Simulation summary

formula, space group, functional, result
orthorhombic Na2AgMnF8, No. 65, DFT-HSE06, calculated band gap 2.88 eV
C22H24O6S2, P-1, r²SCAN+rVV10, compression modulus 14 GPa